With r2SCAN, we obtain for Co₄C [No. 221] a calculated density of 8.07 g cm⁻³ and an atomisation energy per atom of 5.02 eV/atom.
Calculations on VP2O7 [Cm] with PBE yield a magnetization M of 0.0 μ_B/atom.
With HSE06@PBE, we obtain for CsMgBr3 [P63/mmc] a calculated minimum direct energy gap of 5.405 eV.
Calculations on Sr4Cd3Se7 [R3] with r²SCAN+rVV10 yield a calculated density of 5.41 g cm⁻³, a decomposition energy ΔEd (compound minus competing phases) of 81 meV per atom and an atomisation energy per atom of 3.79 eV/atom.
With r²SCAN+rVV10, from the optical spectrum, we obtain for Cs3Pt2Ge2Br [Cmcm] (wavelength: 633, thickness: 10) a plasma frequency of the conduction electrons of 2.52 eV.
With EAM (force field), we obtain for D022 TiAl₃ (at p = 6 GPa) (remark: doubtful: it relaxed to a cell whose proportions differ from the given one's by over 8%) a mean atomic volume of 16 Å3/atom.
Calculations on KTh₂SbTe₃ [No. 9] with r²SCAN+rVV10 yield a mean atomic volume of 32 Å3/atom.
Calculations on Ga substituting for Sn in ZnSnSb2 [I-42d] (1 in 8) with PBEsol yield a unit-cell edge length a of 6.235 Å, a c-axis length of 12.58 Å, an average distance from the impurity site to the 4 nearest atoms of 2.661 Å and a relative variation of the volume per atom of -1.702 %.